[PET-OMAD-S+D3(BJ) (machine-learned potential)] In3Sc2N5 (space group R-3m): cell volume V (hexagonal axes) = 351.0 Å³, number of atoms in the cell = 30, volume per atom = 11.70 Å³
[r2SCAN meta-GGA] orthorhombic Sc4FeSe (scandium iron selenide) (space group Pnma, no. 62): cell volume V = 489.4 Å³, number of atoms in the cell = 24, volume per atom = 20.39 Å³
[r2SCAN meta-GGA] Cd2Nb2S7 (space group C2/m): volume of the unit cell = 586.3 Å³, number of atoms in the cell = 22, volume per atom = 26.65 Å³
[r2SCAN meta-GGA] Pd4AgSe (space group P21/m): unit-cell volume (Z = 2) = 200.3 Å³, volume per atom = 16.69 Å³
[PET-MAD-S 1.6 (machine-learned potential)] AlB2-type TaB2 (space group P6/mmm): cell volume V (Z = 1) = 27.36 Å³, volume per atom = 9.121 Å³
[DFT (PBEsol)] NaCl-type CdSe: conventional cell volume (Z = 4) = 179.0 Å³, volume per atom = 22.37 Å³
[DFT (PBEsol)] YAlO3 (space group R-3c): cell volume (hexagonal axes) = 301.4 Å³, number of formula units Z = 6
[r2SCANh] β-GaLiO2: volume of the unit cell (Z = 4) = 170.2 Å³
[r2SCAN+rVV10] monoclinic Ca5PbBr12 (calcium lead bromide) (space group C2/m, no. 12): unit cell volume = 1176 Å³, number of formula units Z = 2
[DFT (PBEsol)] rhombohedral Sb5Al2P2As5 (space group R3m, no. 160): unit cell volume (hexagonal axes) = 1219 Å³, number of atoms in the cell = 42
[DFT (PBEsol)] TaMoCuPt (space group Pmmm): cell volume V (4 atoms) = 58.90 Å³
[r2SCAN meta-GGA] orthorhombic Zr3N2 (zirconium nitride) (space group Immm, no. 71): unit-cell volume (10 atoms) = 146.5 Å³, volume per atom = 14.65 Å³
[MACE-MPA-0 (machine-learned potential)] orthorhombic RuNb2Cr2N5 (ruthenium niobium chromium nitride) (space group Imm2, no. 44): volume of the conventional unit cell = 198.0 Å³, number of formula units Z = 2
[HSE06 hybrid DFT] trigonal RbLiPdF6 (rubidium lithium palladium fluoride) (space group P312, no. 149): volume of the conventional unit cell (9 atoms) = 149.1 Å³
[MACE-MPA-0 (machine-learned potential)] monoclinic Mg2V3O8 (magnesium vanadium oxide) (space group C2/m, no. 12): volume of the unit cell (Z = 2) = 289.5 Å³
[r2SCAN meta-GGA] K2NaRhF6 (space group Fm-3m): cell volume = 578.0 Å³, number of formula units Z = 4
[HSE06+D3] P4O3 (space group Pnma): volume of the unit cell = 486.4 Å³, number of formula units Z = 4
[r2SCAN meta-GGA] monoclinic intermetallic Ni2Pt (space group C2/m, no. 12): unit cell volume (24 atoms) = 296.6 Å³
[r2SCAN meta-GGA] gamma-TiH (space group P4_2/mmc, no. 131): volume of the conventional unit cell = 39.80 Å³, number of formula units Z = 2
[r2SCAN meta-GGA] monoclinic Zr3Ni2Pt2As4 (zirconium nickel platinum arsenide) (space group Pm, no. 6): volume of the unit cell (Z = 1) = 189.3 Å³
[DFT (PBE)] cubic K2SnF6 (potassium tin fluoride) (space group Fm-3m, no. 225): volume of the conventional unit cell (Z = 4) = 663.1 Å³, volume per atom = 18.42 Å³
[HSE06 hybrid DFT] La2TiZnTa2O2 (space group P-4m2): unit cell volume (Z = 1) = 171.0 Å³
[optB86b-vdW] cubic Rb2AgBiCl6 (rubidium silver bismuth chloride) (space group Fm-3m, no. 225): volume of the conventional unit cell (Z = 4) = 1222 Å³
[r2SCAN meta-GGA] tetragonal GeBi2S4 (space group I-4m2, no. 119): conventional cell volume = 344.6 Å³, number of atoms in the cell = 14
[r2SCAN meta-GGA] tetragonal Ni7GaB2 (nickel gallium boride) (space group I4/mmm, no. 139): cell volume V = 199.8 Å³, number of atoms in the cell = 20
[HSE06 hybrid DFT] SrScIr4 (space group F-43m): unit-cell volume = 422.4 Å³, number of formula units Z = 4
[r2SCAN meta-GGA] rhombohedral ScTi3TaC5 (scandium titanium tantalum carbide) (space group R3m, no. 160): cell volume V (hexagonal axes) = 323.7 Å³, number of atoms in the cell = 30
[r2SCAN meta-GGA] orthorhombic ErMnSi (erbium manganese silicide) (space group Pnma, no. 62): unit cell volume (12 atoms) = 222.1 Å³
[r2SCAN meta-GGA] orthorhombic intermetallic V3Rh2 (space group Fmmm, no. 69): cell volume V = 271.0 Å³, number of atoms in the cell = 20
[r2SCAN+rVV10] tetragonal intermetallic Nb2VZn (space group P4/mmm, no. 123): conventional cell volume (4 atoms) = 62.79 Å³
[r2SCAN meta-GGA] Ba5Bi2O9Cl2 (space group R-3m): unit cell volume (hexagonal axes) = 1193 Å³, number of atoms in the cell = 54
[DFT (PBEsol)] FeB2 (space group Pmmn): unit cell volume (6 atoms) = 45.04 Å³, volume per atom = 7.507 Å³